DFT results

## orthorhombic Cd3SnSe3Te (#38)
MACE-MPA-0 (machine-learned potential) results
lowest zone-center optical phonon frequency (negative if imaginary): -41.36 cm^-1

## tetragonal BaSe2S (#113)
phonons at Γ and the response to a field (r2SCAN+rVV10) results
AMSET input static dielectric constant ε0: 12.3
effective polar optical phonon energy ħω_po: 16 meV